1. Na2Ga2GeS6 (space group Fdd2): r2SCANh unit cell volume 2084 Å³, number of atoms in the cell 88
2. cubic CuCdLaCa (space group F-43m): PET-OMAD-S (machine-learned potential) unit cell volume (Z = 4) 404.6 Å³
3. tetragonal CuIrZr4 (space group P4/mmm): r2SCAN unit cell volume (Z = 1) 116.9 Å³
4. orthorhombic Fe2RhNiMg4Sb4 (space group I222): PET-OMat-S (machine-learned potential) unit cell volume 454.9 Å³, number of atoms in the cell 24
5. cubic Pb3SrO4 (space group Pm-3m): SCAN unit cell volume 140.1 Å³, number of formula units Z 1
6. half-Heusler CdLiP: r2SCAN+D4 unit cell volume 223.4 Å³, number of atoms in the cell 12
7. triclinic NbY11F36 (space group P1): r2SCAN unit cell volume 549.6 Å³, number of atoms in the cell 48
8. MnP-type PdGe (space group Pnma): r2SCAN unit cell volume (Z = 4) 129.2 Å³